DFT results

Compound & Space group & System & Theory & Remark & Result & lab value \\
\hline
t-O2Zr & - & +2.25% [001]/[110] shear strain & HSE06 & - & calculated smallest valence-to-conduction band gap at the same k-point 5.838 eV; strain energy per atom 0.525 meV atom⁻¹; shearing stress 0.680 GPa & O2Zr (tetragonal, P42/nmc): smallest direct gap = 5.87 eV (film, nanostructure, 5 nm layers in Al2O3 nanolaminate, Al2O3 absorption subtracted, optical transmission and reflection) \\
CdCu2S2Se2Si & Fmm2 & P = 0.5 GPa & DSH & - & calculated smallest valence-to-conduction band gap at the same k-point 2.383 eV & - \\
AgAlCdTe3 & Cm & under biaxial strain of +1.6% in the (001) plane & GW (G0W0 from HSE06) & - & calculated smallest valence-to-conduction band gap at the same k-point 1.581 eV & - \\
TlGaSe2 & I4/mcm & (100) surface, 4.0 Å film & r2SCAN & - & calculated smallest valence-to-conduction band gap at the same k-point 1.150 eV & - \\
C18H12P4 & P-1 & P = 2 GPa & HSE06+D3 & - & calculated smallest valence-to-conduction band gap at the same k-point 0.986 eV & - \\
monoclinic benzene (C6H6) & P21/c & at 0.5 GPa & mBEEF & - & calculated smallest valence-to-conduction band gap at the same k-point 4.739 eV & - \\
AsGa2InP2 & I-4m2 & under biaxial strain of +3.6% in the (001) plane & HSE06 & - & calculated smallest valence-to-conduction band gap at the same k-point 1.148 eV & - \\
C12H9NOS2 & P2_1/c & P = 2 GPa & HISS & - & calculated smallest valence-to-conduction band gap at the same k-point 3.693 eV; orientationally averaged effective hole mass (harmonic average) 1.441 m0 & - \\
C10H12As2O4 & P-1 & - & DSH & - & calculated smallest valence-to-conduction band gap at the same k-point 6.505 eV & - \\
NaAlS2 & R-3m & - & CAM-B3LYP & - & calculated smallest valence-to-conduction band gap at the same k-point 7.067 eV & - \\
Al4SSe4Te & Pmm2 & ε_biax = +3% in the (100) plane, all other strains zero & evGW@r2SCAN & - & calculated smallest valence-to-conduction band gap at the same k-point 4.143 eV & - \\
CCaP2 & R-3m & - & PBE0@PBE & - & calculated smallest valence-to-conduction band gap at the same k-point 2.170 eV & - \\
cubic B7BrMn3O13 & - & 120° magnetic order & HSE06 & - & calculated smallest valence-to-conduction band gap at the same k-point 4.795 eV; largest on-site spin moment 4.602 μB; energy relative to the solution from a ferromagnetic initial guess -0.663 meV per Mn atom & - \\
AuF6GaNa2 & C2/m & - & LDA & - & calculated smallest valence-to-conduction band gap at the same k-point 2.738 eV & - \\
C6H12 & P2_1/c & P = 1 GPa & rVV10 & - & calculated smallest valence-to-conduction band gap at the same k-point 6.763 eV & - \\
Pb4ZnSe3Te2 & R-3m & - & PBE0 & - & calculated smallest valence-to-conduction band gap at the same k-point 1.392 eV & - \\
RuPtO4 & Cmmm & - & HSE12s+SOC & doubtful & calculated smallest valence-to-conduction band gap at the same k-point 1.719 eV & - \\
AgCuGeTe4Zn & I-4 & - & HSE06 & doubtful & calculated smallest valence-to-conduction band gap at the same k-point 0.420 eV & - \\
C2H8ClN5O & P-1 & -3% axial strain in the [001] direction & HSE06+D3(BJ) & - & calculated smallest valence-to-conduction band gap at the same k-point 6.012 eV; orientationally averaged effective hole mass (harmonic average) 4.401 m0 & - \\